Calculated properties

## ErBi$_2$O$_4$Cl (P4/mmm), electron self-trapping
r2SCAN results
remark: no self-trapped carrier was found
E$_{trap}$: 0.00 eV

## Mg$_2$Sb$_2$O$_7$ (C2/m)
HSE06 results
cell volume per atom: 13.7 Å3/atom

## Zr$_3$Nb$_2$Si$_3$ (P6$_3$/mcm)
r2SCAN results
r2SCAN resistivity of a square wire of width 8 nm at 300 K, including any spin-orbit correction: 44.6 μΩ cm
Drude relaxation time at 300 K: 10.5 fs
ρ$_{ph}$(77 K) from Ziman's formula (r2SCAN, with any SOC correction): 7.96 μΩ cm
Drude plasma frequency calculated with r2SCAN: 2.79 eV
relative increase in electron-phonon resistivity with temperature at 300 K in r²SCAN (spin-orbit correction included, if any): 0.376 % per K
resistivity anisotropy ρ$_{max}$/ρ$_{min}$ (r2SCAN, with any spin-orbit correction): 2.53

## Li$_2$CdSnTe$_4$ (I-42m)
HSE06 results
calculated band gap: 1.62 eV

## Zn2SeS (P-4m2)
HSE06 results
cell volume per atom: 21.5 Å3/atom

## ThO$_2$ (Fm-3m), -1.5% uniaxial strain along [111]
HSE06+BSE results
remark: doubtful
ground-state direct-exciton binding energy: 0.513 eV
index of refraction n at a wavelength of 589 nm accounting for electron-hole attraction: 2.185
experiment: unstrained ThO2 (Fm-3m): refractive index 2.17 (at 589 nm)

## amorphous silicon tantalum lanthanum oxynitride (Si$_{0.36}$Ta$_{0.35}$La$_{0.29}$O$_{1.402}$N$_{0.419}$)
a learned potential results
mass density: 5.834 g/cm³
number density (ρ$_N$): 69.763 atoms/nm³
average cation CN: 5.527

## Rb2TlTeS (P21/m)
r²SCAN+rVV10 results
closest Tl–S contact distance: 2.56 Å
closest Tl–Te contact distance: 3.04 Å
closest Rb–S contact distance: 3.22 Å